| crystal | space group | functional | C_V at 50 K [J/(mol K)] | C_V at 100 K [J/(mol K)] | C_V at 200 K [J/(mol K)] | C_V at 298 K [J/(mol K)] | C_V at 600 K [J/(mol K)] | C_V at 1000 K [J/(mol K)] | measured |
|---|---|---|---|---|---|---|---|---|---|
| MnPF | P-1, triclinic | r2SCAN | 13.2 | 35.1 | 58.5 | 66.6 | 72.6 | 74.1 | - |
| Mn3(AsO4)2 | P21/c | r2SCAN+U | 47 | 114 | 199 | 244 | 296 | 313 | Mn3(AsO4)2 (phase not stated): heat capacity 261.79 J/(mol K) (single crystal, 298.15 K) |
| Ba3Nb2VO9 | P-3m1, trigonal | r2SCAN+U | 54 | 138 | 250 | 303 | 352 | 366 | - |
| ordered W0.75Mo0.25 | P4/mmm, tetragonal | r2SCAN | 5.4 | 15.3 | 21.8 | 23.5 | 24.6 | 24.8 | - |